Calculated properties

compound, symmetry, theory, interband imaginary permittivity ε″ at 3 eV, interband imaginary permittivity ε″ at 5 eV
Cu4Au5Zn, P4/mmm, r²SCAN, 7.3, 4.7
Ca2Pd4ZnSi3, No. 115, r²SCAN, 5.0, 5.3